Simulation summary

crystal	space group	functional	remark	result
ClF3RbSb	P-1	r2SCAN meta-GGA	-	hull distance 0.0 meV per atom; atomisation energy per atom 3.65 eV per atom; mass per unit volume 3.85 g/cm³; formation energy E_f calculated with spin–orbit coupling (SOC) -2.436 eV per atom
Cl6CsLiSe	P312	r2SCAN+rVV10	-	hull distance 76 meV per atom; atomisation energy per atom 2.71 eV per atom; mass per unit volume 2.60 g/cm³
C6H10O3	C2/c	r2SCAN+rVV10	-	hull distance 120 meV per atom; atomisation energy per atom 4.57 eV per atom; mass per unit volume 1.47 g/cm³
CuO14S2Tb2Te2	P-1	r2SCAN meta-GGA	4f levels left out	hull distance 0.0 meV per atom; mass per unit volume 5.45 g/cm³; total mag. moment w/o 4f contribution 0.00 μB per formula unit; formation energy E_f calculated with spin–orbit coupling (SOC) -1.986 eV per atom